1. BaPd6Sb4 in No. 187, point defect Sn_{Sb} (9-fold site), site fraction 1/12: hybrid DFT (HSE06) density of states within about 0.4 eV of the Fermi level 0.373 states/eV per atom
2. FePdPt4 in No. 123, moments aligned ↑↑↓: r2SCAN-L density of states within about 0.4 eV of the Fermi level 1.205 states/eV per atom, spin polarisation near the Fermi level -2.26 %, largest spin moment on one atom 3.062 μB, energy relative to the parallel start 113.3 meV per Fe atom
3. AuNi3Sn2 in No. 194: vdW-DF-cx (remark: doubtful) density of states within about 0.4 eV of the Fermi level 0.540 states/eV per atom
4. Fe4HfZr in No. 164: DFT (PBEsol) density of states within about 0.4 eV of the Fermi level 1.001 states/eV per atom, spin polarisation near the Fermi level -8.89 %, largest spin moment on one atom 1.686 μB
5. As2CuY2 in No. 194: DFT (r2SCAN) density of states within about 0.4 eV of the Fermi level 0.302 states/eV per atom
6. hexagonal ZrO in P-62m: SCAN density of states within about 0.4 eV of the Fermi level 0.054 states/eV per atom
7. Nb4CuTe8 in F-43m: DFT (PBEsol) density of states within about 0.4 eV of the Fermi level 0.795 states/eV per atom, shear modulus (Hill average) 23.94 GPa, Young's modulus (Hill average) 64.44 GPa, elastic constant C11 100.1 GPa, elastic constant C12 54.56 GPa, elastic constant C44 24.75 GPa
8. As4Ba2CrNi2W in No. 21, 2/2 SL: DFT (r2SCAN) density of states within about 0.4 eV of the Fermi level 0.496 states/eV per atom, spin polarisation near the Fermi level 19.90 %, largest spin moment on one atom 3.076 μB